## triclinic Bi$_{16}$Ti$_{15}$MoO$_{56}$ (space group P-1)
r²SCAN results
cell volume V: 1128 Å³
number of formula units Z: 1

## hexagonal MnTe (space group P6$_{3}$/mmc)
MACE-MPA-0 (machine-learned potential) results
remark: not the ground state
cell volume V (Z = 2): 95.69 Å³
volume per atom: 23.92 Å³

## trigonal PbMgSnS$_{3}$ (space group P3m1)
GGA-PBEsol results
cell volume V (Z = 1): 134.4 Å³

## B2 TiRu (space group Pm-3m)
mBEEF results
cell volume V: 28.62 Å³
number of atoms in the cell: 2
volume per atom: 14.31 Å³

## orthorhombic GaIn$_{4}$N$_{5}$ (space group Imm2)
PET-OMat-S (machine-learned potential) results
cell volume V: 303.2 Å³
number of formula units Z: 2

## orthorhombic AlGa$_{5}$As$_{2}$Sb$_{4}$ (space group C222)
PET-OMat-S (machine-learned potential) results
cell volume V: 670.8 Å³
number of formula units Z: 2

## 2H-WS$_{2}$ (space group P6$_{3}$/mmc)
rev-vdW-DF2 results
cell volume V: 107.9 Å³
number of atoms in the cell: 6

## tetragonal SrMoO$_{4}$ (space group I4$_{1}$/amd)
r2SCAN-L results
cell volume V: 403.2 Å³
number of atoms in the cell: 24

## tetragonal Al$_{2}$Ir (space group P4/mmm)
DFT-LDA results
cell volume V (3 atoms): 49.50 Å³

## tetragonal LaNbO (space group P4/nmm)
r²SCAN results
cell volume V: 841.4 Å³
number of atoms in the cell: 48
volume per atom: 17.53 Å³

## tetragonal Sc$_{2}$VPO$_{8}$ (space group I-4m2)
SCAN+rVV10 results
cell volume V (Z = 2): 265.3 Å³

## orthorhombic Ga$_{4}$PAs$_{2}$N (space group Amm2)
GFN1-xTB (tight binding) results
cell volume V: 331.6 Å³
number of atoms in the cell: 16
volume per atom: 20.72 Å³

## Ga5N2PAs2 (space group R3m)
r2SCAN-L results
cell volume V (hexagonal axes, Z = 3): 526.6 Å³

## orthorhombic CsBaZrF$_{7}$ (space group Cmcm)
r²SCAN results
cell volume V: 820.8 Å³
number of formula units Z: 4

## monoclinic Zr$_{2}$RuO$_{6}$ (space group P2$_{1}$/c)
r²SCAN results
cell volume V (Z = 8): 820.8 Å³

## alpha-SnO (space group P4/nmm)
DFT-LDA results
cell volume V (4 atoms): 66.72 Å³

## tetragonal YLuTa$_{2}$O$_{8}$ (space group I-4)
r²SCAN results
cell volume V: 291.5 Å³
number of atoms in the cell: 24
volume per atom: 12.15 Å³

## tetragonal HgZn$_{4}$SSe$_{4}$ (space group I-4m2)
GGA-PBEsol results
cell volume V: 458.6 Å³
number of formula units Z: 2
volume per atom: 22.93 Å³

## orthorhombic ordered Cs$_{1.5}$Rb$_{0.5}$Se (space group Ibam)
HSE results
cell volume V (24 atoms): 1168 Å³
volume per atom: 48.66 Å³

## Sr2ZrGeO6 (space group Fm-3m)
GGA-PBE results
cell volume V: 511.1 Å³
number of atoms in the cell: 40
volume per atom: 12.78 Å³

## rock-salt ScN
vdW-DF2 results
cell volume V: 96.70 Å³
number of atoms in the cell: 8

## tetragonal HfCuGe$_{2}$ (space group P4/nmm)
r²SCAN results
cell volume V (Z = 2): 129.0 Å³
volume per atom: 16.13 Å³

## MgLaYO4 (space group I4mm)
r²SCAN results
cell volume V (Z = 2): 178.4 Å³
volume per atom: 12.75 Å³

## MgY2O4 (space group Cmce)
r²SCAN results
cell volume V (Z = 4): 341.9 Å³
volume per atom: 12.21 Å³